Simulation summary

Calculations on Pd13Co2Ti5 (space group P4/mmm, no. 123) (double counting: fixed, bands: pbesol, kelvin: 600) with PBEsol+DMFT at 600 K with a fixed double counting, paramagnetic yield a PM-state E_gap (DMFT) of 0.0 eV, a m*/m_DFT from DMFT of 1.92, a DMFT-calculated electronic heat capacity coefficient per f.u. of 58.0 mJ/(mol K²), a DMFT long-time local moment along one axis in the paramagnetic state, maximum over sites of 0.72 μB and a largest instantaneous local magnetic moment along one axis from DMFT of 1.61 μB.

Calculations on IrNi2Li (space group Cmmm, no. 65) with PBEsol+DMFT at 600 K with a fixed double counting, paramagnetic yield a PM-state E_gap (DMFT) of 0.0 eV, a m*/m_DFT from DMFT of 1.45, a DMFT-calculated electronic heat capacity coefficient per f.u. of 14.1 mJ/(mol K²), a largest instantaneous local magnetic moment along one axis from DMFT of 1.02 μB and a DMFT long-time local moment along one axis in the paramagnetic state, maximum over sites of 0.16 μB.

Calculations on Fe8Mn (space group I4/mmm, no. 139) with r2SCAN+DMFT at 600 K with a fixed double counting, paramagnetic yield a PM-state E_gap (DMFT) of 0.0 eV, a largest instantaneous local magnetic moment along one axis from DMFT of 2.96 μB and a DMFT long-time local moment along one axis in the paramagnetic state, maximum over sites of 2.38 μB.

With r2SCAN+DMFT at 600 K with a fixed double counting, paramagnetic, we obtain for NiMn3TiZr (space group R3m, no. 160) (double counting: fixed, bands: r2scan, kelvin: 600) a PM-state E_gap (DMFT) of 0.0 eV, a DMFT long-time local moment along one axis in the paramagnetic state, maximum over sites of 1.34 μB and a largest instantaneous local magnetic moment along one axis from DMFT of 2.45 μB.

Calculations on PdNi2Co15 (space group P-62m, no. 189) with r2SCAN+DMFT at 600 K with a fixed double counting, paramagnetic yield a PM-state E_gap (DMFT) of 0.0 eV.

With r2SCAN+DMFT at 600 K with a fixed double counting, paramagnetic, we obtain for Ga2FeMn (space group P4/mmm, no. 123) a PM-state E_gap (DMFT) of 0.0 eV, a largest instantaneous local magnetic moment along one axis from DMFT of 3.13 μB and a long-time local moment from DMFT of 2.78 μB.

With PBEsol+DMFT at 600 K with a fixed double counting, paramagnetic, we obtain for GaZnMn2 (space group P4/mmm, no. 123) a PM-state E_gap (DMFT) of 0.0 eV, a largest instantaneous local magnetic moment along one axis from DMFT of 3.35 μB and a long-time local moment from DMFT of 3.11 μB.

Calculations on Ti2MnO4 (space group Fd-3m, no. 227) (u: 7.0, double counting: following, kelvin: 600) with r2SCAN+DMFT at 600 K with U = 7 eV, paramagnetic yield a PM-state E_gap (DMFT) of 0.0 eV, a DMFT long-time local moment along one axis in the paramagnetic state, maximum over sites of 4.79 μB and a largest instantaneous local magnetic moment along one axis from DMFT of 4.81 μB.

With PBEsol+DMFT at 600 K with J = 0 eV and a fixed double counting, paramagnetic, we obtain for Pd8Co (space group I4/mmm, no. 139) (j: 0.0, double counting: fixed, bands: pbesol, kelvin: 600) a PM-state E_gap (DMFT) of 0.0 eV, a m*/m_DFT from DMFT of 1.58, a DMFT-calculated electronic heat capacity coefficient per f.u. of 104.8 mJ/(mol K²), a DMFT long-time local moment along one axis in the paramagnetic state, maximum over sites of 0.76 μB and a largest instantaneous local magnetic moment along one axis from DMFT of 1.35 μB.

Calculations on AlRuMnTi (space group F-43m, no. 216) (double counting: fixed, bands: pbesol, kelvin: 600) with PBEsol+DMFT at 600 K with a fixed double counting, paramagnetic yield a PM-state E_gap (DMFT) of 0.0 eV, a long-time local moment from DMFT of 2.17 μB and a DMFT local moment μ_loc (instantaneous) of 2.72 μB.

Calculations on V2NiTe2O10 (space group P-1, no. 2) (double counting: following, bands: r2scan, kelvin: 600) with r2SCAN+DMFT at 600 K with no U on the anions, paramagnetic yield a PM-state E_gap (DMFT) of 2.08 eV, a DMFT long-time local moment along one axis in the paramagnetic state, maximum over sites of 1.78 μB and a largest instantaneous local magnetic moment along one axis from DMFT of 1.85 μB.

Calculations on Al5Co8Mo2Hf5 (space group I4/mmm, no. 139) (double counting: fixed, bands: pbesol, kelvin: 600) with PBEsol+DMFT at 600 K with a fixed double counting, paramagnetic yield a PM-state E_gap (DMFT) of 0.0 eV, a m*/m_DFT from DMFT of 1.52, a DMFT-calculated electronic heat capacity coefficient per f.u. of 92.6 mJ/(mol K²), a DMFT long-time local moment along one axis in the paramagnetic state, maximum over sites of 0.35 μB and a largest instantaneous local magnetic moment along one axis from DMFT of 1.81 μB.